r²SCAN gives BiPt7Sb2 in I4/mmm, no. 139 a mean Bader basin volume V_Bader of Pt of 19.6 Å3, a mean Bader basin volume V_Bader of Bi of 17.0 Å3 and a mean Bader basin volume V_Bader of Sb of 16.5 Å3.
r²SCAN with HSE06 band edges gives Zn on O-terminated diamond(111) (remark: this method failed its lab check) a Schottky barrier height for electrons of 4.17 eV and a Schottky barrier height for holes of 1.13 eV.